Computed values

Crystal  Symmetry  Case  Theory  Remark  Result
Pt2MgScBa  I-4m2, #119  -  DFT (r2SCAN)  -  ρλ product along the least favorable axis 27.2 ×10⁻¹⁶ Ω m²
Hf2PdSi2  Immm  -  DFT (r2SCAN)  -  volume per atom 16 A^3/atom
Bi2MgY  P4/nmm, #129  -  r2SCAN+rVV10  -  elastic stiffness constant C11 89.9 GPa; elastic stiffness constant C12 43.1 GPa; elastic stiffness constant C13 31.5 GPa; elastic stiffness constant C33 87.5 GPa; elastic stiffness constant C44 22.4 GPa; elastic stiffness constant C66 39.9 GPa
CuAu-I ordered InGaAs2  P-4m2  Si on In's site next to a vacancy of As, an ordered alloy  hybrid DFT (HSE06)  the host may rearrange around Si_In–v_As(0)  (2+/0) transition level above the valence band 0.43 eV; (2+/0) transition level below the conduction band 0.20 eV
CdZnBa4  Cmmm, #65  -  DFT (PBEsol)  -  lowest zone-center optical phonon frequency (negative if imaginary) 38.59 cm⁻¹
AuRhCa  Imma, #74  -  DFT (r2SCAN)  -  Ca 3d PDOS at E_F (states/eV/Ca atom) 0.23; Rh 4d PDOS at E_F (states/eV/Rh atom) 1.15; Au 5d PDOS at E_F (states/eV/Au atom) 0.17
BiTaO4  I41/a  -  HLE16  -  average high-frequency dielectric constant 5.212; orientationally averaged refractive index in the long-wavelength limit 2.283; n_e − n_o -0.103
ScHf5Si4  P4/m  -  DFT (r2SCAN)  metallic, and in good metals electrons carry most of the heat  ratio of bulk to shear moduli (K/G) 1.40; v_l 5.34 km s⁻¹; transverse wave speed c_T 3.23 km s⁻¹; average sound speed v_avg 3.57 km s⁻¹; Debye temperature 405 K; minimum lattice thermal conductivity κ_min 0.95 W m-1 K-1
Ca3Mg  P4/mmm  -  DFT (r2SCAN)  -  unscreened free-carrier plasma energy ħω_p 4.57 eV; lowest bare plasma energy over all polarisations 4.45 eV; energy of the lowest plasmon mode 8.94 eV; plasmonic figure of merit −ε′/ε″ at 633 nm 1.7; solar absorptance at zero transmittance 26 %; visible light transmission (VLT) through a 10 nm film 62 %
HfEr2S5  Pnma, #62  Cl on the S site (Cl_S), Wyckoff 8d, x = 0.1, y = 0.04, z = 0.66, optimal growth conditions for forming this defect  r2SCAN with HSE06 band edges  -  formation energy ΔE_f with the Fermi level at the center of the bandgap -0.09 eV
In2CaGeCl6  R3, #146  -  DFT (LDA)  doubtful: it includes the strain energy of another functional's geometry  ΔH_f -1.4 eV atom⁻¹
Si3Ge2Sn  P3m1  -  SCAN+rVV10  doubtful: the gap is so narrow that the bands may be crossed or inverted  computed bandgap energy 0.0 eV
IrCoLa2N  P4/mmm, #123  -  DFT (r2SCAN)  -  electron occupation of the 5d subshell per lanthanum atom 2.0; occupied La 5d band centre relative to E_F -2.62 eV; electron occupation of the 4f subshell per lanthanum atom 0.2; occupied La 4f band centre relative to E_F -1.99 eV; electron occupation of the 3d subshell per cobalt atom 7.5; occupied Co 3d band centre relative to E_F -2.45 eV
AlIrSc  P-62m, #189  -  DFT (r2SCAN)  -  mean Bader atomic volume of scandium 10.6 Å^3; mean Bader atomic volume of iridium 32.9 Å^3; mean Bader atomic volume of aluminum 7.7 Å^3
HfPd2Sb  P4/mmm, #123  -  DFT (r2SCAN)  -  mean Bader charge on palladium atoms -0.81 e; mean Bader charge on hafnium atoms 1.78 e; mean Bader charge on antimony atoms -0.16 e
EuY2F8  Cm  -  hybrid DFT (HSE06)  -  computed bandgap energy 3.9 eV
Sc6RhAg  I4/mmm  -  DFT (r2SCAN)  -  V_zz at the Rh nucleus -2.48 ×10²¹ V/m²; asymmetry parameter η of the Rh EFG tensor 0.00; V_zz at the Ag nucleus -2.89 ×10²¹ V/m²; asymmetry parameter η of the Ag EFG tensor 0.00
NiCu2Rb2Cl6  P-1, #2  -  r2SCAN+U+rVV10  -  electron occupation of the 3p subshell per chlorine atom 5.6; mean energy of the filled chlorine 3p states measured from the valence band edge -3.76 eV
SnSc8S4  I4/m, #87  -  DFT (r2SCAN)  -  real permittivity ε′ at 633 nm -0.36; imaginary part of the relative permittivity at 633 nm 12
K5Sb2P2  C2/m  -  DFT (r2SCAN)  -  computed bandgap energy 0.0 eV
TlPbTmCl6  P-31c  -  r2SCAN+rVV10  -  m* of holes parallel to the (001) plane 1.1 m_0; hole effective mass along c 2.6 m_0
Re7U4Si6  Im-3m, #229  -  DFT (r2SCAN)  -  magnetic moment per atom 0.1 μB per atom
Zn2Pt7Sr3  R-3m, #166  -  DFT (r2SCAN)  metallic, and in good metals electrons carry most of the heat  ratio of bulk to shear moduli (K/G) 2.36; v_l 4.02 km s⁻¹; transverse wave speed c_T 2.09 km s⁻¹; average sound speed v_avg 2.34 km s⁻¹; Debye temperature 261 K; minimum lattice thermal conductivity κ_min 0.64 W m-1 K-1
NbTa2CrC4  R3m, #160  Zr on the Nb site (Zr_Nb), 1/4 substitution  PBEsol+DMFT  -  max. long-lived d moment (PM state) 1.589 μB; largest instantaneous d-shell moment m_inst 2.380 μB